First-principles data

According to r2SCAN, CdSb$_{2}$O$_{6}$ (P-31m, trigonal) has a S$_{vib}$ at 50 K of 13.5 J/(mol K), a S$_{vib}$ at 100 K of 45.0 J/(mol K), a S$_{vib}$ at 200 K of 111.6 J/(mol K), a S$_{vib}$ at 298 K of 171.0 J/(mol K), a S$_{vib}$ at 600 K of 302.4 J/(mol K) and a S$_{vib}$ at 1000 K of 411.3 J/(mol K).

According to r2SCAN, intermetallic Pt$_{2}$Al (Pnma, orthorhombic) has a S$_{vib}$ at 50 K of 14.1 J/(mol K), a S$_{vib}$ at 100 K of 40.2 J/(mol K), a S$_{vib}$ at 200 K of 80.1 J/(mol K), a S$_{vib}$ at 298 K of 107.1 J/(mol K), a S$_{vib}$ at 600 K of 157.5 J/(mol K) and a S$_{vib}$ at 1000 K of 195.3 J/(mol K).